[v2-sregTM] Sr2Pt2Al3 [C2/m]: density of states within about 0.4 eV of the Fermi level = 0.442 states/eV per atom
[r²SCAN] YbZnGaAl2 [I4mm]: states at the Fermi level per eV per atom of its element (Yb 5d) = 0.38, states at the Fermi level per eV per atom of its element (Yb 4f) = 0.68, states at the Fermi level per eV per atom of its element (Zn 3d) = 0.011, states at the Fermi level per eV per atom of its element (Ga 4s) = 0.010, states at the Fermi level per eV per atom of its element (Ga 4p) = 0.17, states at the Fermi level per eV per atom of its element (Al 3p) = 0.17
[r²SCAN+rVV10 with HSE06 band edges] beta-ThCl4, lanthanum atom occupying a thorium lattice site (La_Th) (remark: further charges may be stable): zero phonon line (electron capture at charge 0) = 4.10 eV, relaxation energy (electron capture at charge 0) = 1.61 eV, mean phonon energy (electron capture at charge 0) = 26 meV, lower bound on the Huang Rhys factor (electron capture at charge 0) = 62.2, classical barrier to nonradiative capture (electron capture at charge 0) = 0.96 eV, emission peak if radiative (electron capture at charge 0) = 2.49 eV
[HSE] SrP2O6 [P21/c], (011) surface, ending in half a plane of O over O, PO, half a plane of O and O, from the bulk band edges: surface electron affinity = 3.2 eV
[the Boltzmann equation for a metal (r²SCAN, scaled by Ziman's formula, with PBEsol's spin-orbit correction)] Sc3Sb2Te [Immm]: phonon-limited resistivity at 77 K by Ziman's formula in r2SCAN, with any correction for spin-orbit coupling = 2.94 μΩ cm
[r²SCAN+rVV10] CdIn2Cl4 [Pbam]: energy of formation = -1.2 eV per atom
[r²SCAN] Mg2Ge [P-62m]: plasma frequency = 3.23 eV, rms Fermi velocity = 7.53 ×10⁵ m/s, resistivity times mean free path = 37.4 ×10⁻¹⁶ Ω m², lowest plasma frequency = 2.42 eV, highest plasma frequency = 4.43 eV, resistivity times mean free path along best axis = 21.1 ×10⁻¹⁶ Ω m²
[r²SCAN] Zr5CSb3 [P63/mcm]: electron phonon coupling lambda = 0.70, three lowest branches share of lambda = 8 %, superconducting temperature = 4.9 K, superconducting temperature anisotropic = 5.6 K, superconducting temperature by McMillan's formula = 5.5 K, superconducting temperature by Allen and Dynes formula = 5.7 K
[r²SCAN] LaGa2Al2 [P4/nmm]: shear modulus = 31.6 GPa, Young's modulus = 83.0 GPa, Poisson ratio = 0.31, density = 5.36 g/cm³, hydrostatic bulk modulus = 73.1 GPa, universal anisotropy index = 1.2
[r²SCAN] half-Heusler HfCoBi: mean longitudinal polar phonon = 33 meV
[r²SCAN+D3(BJ)] TaTe2H [R3m]: lowest optical phonon at the zone centre (negative if imaginary) = 113.0 cm⁻¹
[r²SCAN+rVV10] Ga4BN4As [R3m], at 1 GPa: volume = 12 Å³ per atom
[PBEsol+DMFT] SrNi2Ge2 [I4/mmm]: largest lasting moment of a d shell in the paramagnet = 0.072 μB, largest instantaneous moment of a d shell = 0.980 μB, mass enhancement of the quasiparticles = 1.216
[r²SCAN] Mg2Ir6B [Fm-3m]: density = 16.04 g/cm³, energy above competing phases = 43 meV/atom, cohesive energy = 6.13 eV/atom, states at Fermi level = 0.71 per eV per atom
[strained cells' levels (r²SCAN, without spin-orbit coupling)] Cu2HgSiTe4 [I-4]: holes' deformation potential = 2.7 eV
[derived from VASP (r²SCAN) and from the RPA on formation and cohesion (on r²SCAN's orbitals)] Ti2Ni2Be15 [R-3m]: excess of the RPA's formation energy over the functional's = 0.02 eV per atom